half-Heusler HfPtSn by DFT-r2SCAN (remark: signs depend on the cell's orientation) => d14 coefficient for second-harmonic generation -68.8 pm/V
dicobalt boride (Co2B) (No. 194) by MACE-MPA-0 (machine-learned potential) => wavenumber of the lowest-lying optical phonon at the Brillouin zone centre (negative if imaginary) 102.4 cm⁻¹
K2PbIn2O6 (No. 63) by DFT-r2SCAN => shear modulus G 37 GPa, Young's modulus 96 GPa
disilver dimolybdate (Ag2Mo2O7) (No. 2), O vacancy (V_O), site 2i at 0.17 0.05 0.67 by DFT-HSE06 (remark: further charges may be stable) => (+/2+) charge transition level above the VBM 1.69 eV, (+/2+) charge transition level below the CBM 1.39 eV, (0/+) charge transition level above the VBM 2.55 eV, (0/+) charge transition level below the CBM 0.53 eV
Ba4Zn3Fe2Si3O16 (No. 4) by DFT-r2SCAN => calculated energy gap 1.55 eV
CoCrS3 (P21/m) by DFT-r2SCAN => calculated energy gap 0.25 eV
Sc2RuZn3 (No. 166), (11-20) slab by DFT-r2SCAN => specific surface energy 1.63 J/m^2
Au3Ag2Sn (No. 155) by HSEsol+SOC => V/N 17.5 A^3/atom
Rb3Au3Sb2 (No. 166) by r²SCAN and r²SCAN+rVV10 => static k value 13.5
Sc4ZrO (No. 15) by DFT-r2SCAN => calculated energy gap 0.00 eV
Ba4CaGe (No. 11) by DFT-r2SCAN => largest atomic magnetic moment 0.08 μ_B, μ0M 0.00 T, absolute value of the spin polarization at EF 0.00 %
Y15Ag16GaSe32 (No. 1) by DFT-HSE06 => V/N 24.9 A^3/atom
NbPt5 (Cmmm) by DFT-r2SCAN => single-crystal elastic constant C44 85.8 GPa, single-crystal elastic constant C55 125 GPa, single-crystal elastic constant C66 109 GPa
C3H7FeN2O2S (P-1) by DFT-HSE06 => calculated energy gap 3.28 eV
Sr2GeS3 (No. 15), on the lattice of Sr2SnS3 by GLLB-SC => hole effective mass mh* harmonically averaged over directions 1.443 m_0
amorphous Ge33Ti27Si24Ta16 oxide by r²SCAN+rVV10 (remark: a learned potential made the glass) => material density 3.89 g/cm3
MnPtPaO6 (No. 15), at 600 K by DFT-r2SCAN => lattice thermal conductivity along the a axis within a single 100 nm grain 2.8 W/(m·K), single-grain lattice thermal conductivity κl (b axis, 100 nm grain) 2.0 W/(m·K), lattice thermal conductivity along the c axis within a single 100 nm grain 2.2 W/(m·K)
CrGa2 (P4/mmm) by DFT-r2SCAN => formation energy from the elements -0.08 eV/atom
KLiPaTe3 (No. 63) by r²SCAN+rVV10 shifted to the HSE06 gap => calculated optical absorption onset relative to Eg 0.30 eV, optical absorption edge at 10 μm⁻¹ (direct transitions only) 3.70 eV, direct optical absorption coefficient α at λ = 589 nm 0.00 per μm, ideal solar cell efficiency for a 0.5 μm thick absorber with direct absorption only 7.6 %
NdAuSb (P63/mmc) by DFT-r2SCAN => distance between the nearest gold and antimony atoms 2.81 Å, distance between the nearest neodymium and gold atoms 3.05 Å, distance between the nearest neodymium and antimony atoms 3.25 Å
Rb2Cu2VTe4 (No. 21) by r²SCAN+rVV10 => Te 5s PDOS per atom integrated over occupied states 1.8, DOS-weighted average of E − EF over occupied Te 5s states -11.38 eV, Te 5p PDOS per atom integrated over occupied states 4.8, DOS-weighted average of E − EF over occupied Te 5p states -2.92 eV
MgNi8 (No. 139), spins ferromagnetic by N12 => magnetic moment 0.35 Bohr magnetons per atom
ZnGa2Al4 (No. 166) by DFT-r2SCAN => B0 81 GPa
Sn6SiO8 (No. 216), electron transport by r²SCAN + SOC => peak thermoelectric power factor per relaxation time at 300 K 11 ×10¹⁰ W/(m K² s), peak thermoelectric power factor per relaxation time at 600 K 28 ×10¹⁰ W/(m K² s), peak thermoelectric power factor per relaxation time at 900 K 41 ×10¹⁰ W/(m K² s)